Computed values

* triclinic Mo2Ba5N7 (P-1): r²SCAN computed least direct gap slope with log volume 0.16 eV, hydrostatic bulk modulus 60.4 GPa
* triclinic V13BaO18 (P1): r2SCAN+U computed least direct gap slope with log volume 1.33 eV, log moment slope with log volume 0.35, hydrostatic bulk modulus 151 GPa
* monoclinic MnB2O4 (C2/c): r2SCAN+U computed least direct gap slope with log volume 1.08 eV, log moment slope with log volume 0.13, hydrostatic bulk modulus 143 GPa
* rhombohedral NiFeP2O8 (R3): r2SCAN+U computed least direct gap slope with log volume -3.46 eV, log moment slope with log volume 0.09, hydrostatic bulk modulus 105 GPa